Calculated properties

compound & space group & functional & cell volume V [Å³] & number of atoms in the cell \\
\hline
NbSnS$_{4}$ & #59 & r2SCAN+D3(BJ) & 258.7 & 12 \\